Computed values

| compound | space group | functional | result |
|---|---|---|---|
| LiTiCoGe | F-43m | r2SCAN | calculated minimum direct band gap 1.83 eV |
| CaYScHfO6 | Pc | HSE06 | calculated minimum direct band gap 6.35 eV; calculated band gap in the presence of spin-orbit coupling 6.32 eV; ρ 5.97 g/cc; ΔE vs. competing phases 19 meV/atom |